r2SCAN meta-GGA predicts that the (111) surface plane of Ca₈BiTa₁₁O₃₈ (P2) (remark: may be polar) has an E_surf of 1.05 J m⁻².

r2SCAN meta-GGA gives the (100) surface plane of La₃SiN (Pnma) an E_surf of 0.71 J m⁻².

r2SCAN meta-GGA gives the (102) surface plane of ordered Mg₀.₅Hg₀.₅Se (I-42d) an E_surf of 0.35 J m⁻².

r2SCAN+rVV10 gives the (101) surface plane of Lu₂CdSe₄ (Pnma) an E_surf of 0.73 J m⁻².

r2SCAN meta-GGA predicts that the (211) surface plane of cadmium thiogallate (CdGa₂S₄) has an E_surf of 0.58 J m⁻².

r2SCAN meta-GGA gives the (001) surface plane of Rb₈Ta₆O₁₉ (I4/m) an E_surf of 0.42 J m⁻².

DFT (PBEsol) gives the (10-10) surface plane of MgCu₃Zn₂ (P6₃/mmc) (slab thickness = 10.8 Å) an E_surf of 1.65 J m⁻².

mBEEF gives the (11-20) surface of Sc2SbS (R3m) (3.7 Å film) (remark: doubtful: it includes the strain energy of another functional's geometry) an E_surf of 0.73 J m⁻².

r2SCAN meta-GGA predicts that the (10-14) surface of Fe2Co3Ga (P-3m1) has an E_surf of 2.41 J m⁻².

r2SCAN+U gives the (11-1) surface of Mn5SiO12 (P-1) an E_surf of 1.12 J m⁻².

r2SCAN meta-GGA gives the (0001) surface plane of Zr₂MnFe₃ (R-3m) an E_surf of 2.28 J m⁻².

r2SCAN meta-GGA predicts that the (010) surface of Sc5Ge4 (Pnma) (ending in Ge over Sc) has an E_surf of 1.22 J m⁻².

r2SCAN meta-GGA predicts that the (0001) surface plane of Ti₂V₂Au₆N₃ (R-3m) has an E_surf of 0.94 J m⁻².

r2SCAN meta-GGA predicts that the (0001) surface plane of Mn₂Fe₄Ni (R-3m) (slab thickness = 13.9 Å) (remark: doubtful) has an E_surf of -1.02 J m⁻².

WC predicts that the (100) surface of ZrCoGe (P4/nmm) (7.6 Å film) (remark: doubtful: it includes the strain energy of another functional's geometry) has an E_surf of 2.30 J m⁻².

r2SCAN meta-GGA gives the (203) surface plane of Mg₆GeSb (P4/nmm) an E_surf of 0.67 J m⁻².

r2SCAN meta-GGA gives the (010) surface plane of Ra₂ZrS₄ (Pnma) (remark: perhaps lowered by a distortion) an E_surf of 0.33 J m⁻².

r2SCAN meta-GGA gives the (100) surface plane of B2 CaTe (remark: may be polar) an E_surf of 1.39 J m⁻².

r2SCAN meta-GGA gives the (110) surface plane of CaZn₁₀Al₂ (Fmmm) an E_surf of 0.92 J m⁻².

DFT-LDA gives the (331) surface of AcSn3 (Pm-3m) an E_surf of 0.78 J m⁻².

r2SCAN meta-GGA predicts that the (010) surface plane of MgB₁₂H₉ (P1) (remark: may be polar) has an E_surf of 0.62 J m⁻².

r2SCAN meta-GGA predicts that the (10-13) surface plane of LaAgTe₂ (P3m1) has an E_surf of 0.32 J m⁻².

PET-OMat-S (machine-learned potential) gives the (100) surface plane of Nb₄W₅ (I4/mmm) (slab thickness = 19.2 Å) an E_surf of 3.37 J m⁻².

r2SCAN+rVV10 gives the (120) surface of Cs3TaTe4 (Pnma) an E_surf of 0.26 J m⁻².

r2SCAN meta-GGA predicts that the (201) surface plane of LiCa₂C₃H (P4/mbm) (half a layer of H termination above C) has an E_surf of 1.04 J m⁻².

r2SCAN+rVV10 predicts that the (010) surface plane of Cs₄MnAs₂S₈ (P-1) (Cs termination above 2 S) has an E_surf of 0.26 J m⁻².

r2SCAN meta-GGA gives the (11-2) surface of Ag2TaSbO6 (C2/m) an E_surf of 0.86 J m⁻².

r2SCAN+U gives the (01-12) surface plane of Ba₂La₂CoTe₂O₁₂ (R-3) (LaO termination above O) an E_surf of 1.27 J m⁻².

r2SCAN meta-GGA gives the (210) surface plane of HgBe₃Te₄ (C2) an E_surf of 0.33 J m⁻².

r2SCAN meta-GGA predicts that the (110) surface plane of Al₁₀Ge₂O₁₉ (Cmc2₁) has an E_surf of 1.45 J m⁻².

r2SCAN meta-GGA predicts that the (120) surface plane of Zr₅Te₄ (I4/m) has an E_surf of 0.63 J m⁻².

r2SCAN meta-GGA gives the (110) surface of Cs2RbScF6 (Fm-3m) (13.2 Å film) an E_surf of 0.30 J m⁻².